Computed values

| formula | symmetry | case | functional | result |
|---|---|---|---|---|
| Sr2Mg3Ir2 intermetallic | C2/m | - | DFT (r2SCAN) | single-crystal elastic constant C11 82.7 GPa; single-crystal elastic constant C12 26.7 GPa; single-crystal elastic constant C13 34.5 GPa; single-crystal elastic constant C22 96.6 GPa; single-crystal elastic constant C23 59.6 GPa; single-crystal elastic constant C33 85.8 GPa |
| Al2SeS2 | I4_1md | at 600 K | r²SCAN+rVV10 | lattice thermal conductivity 2.4 W/mK; lattice thermal conductivity without isotope scattering 2.5 W/mK; κ_L at 100 nm grain size 1.6 W/mK; thermal diffusivity α (lattice only) 1.5 mm²/s; C_V 1.65 MJ/(m³ K); specific-heat-weighted anharmonic phonon linewidth in percent of frequency 2.8 |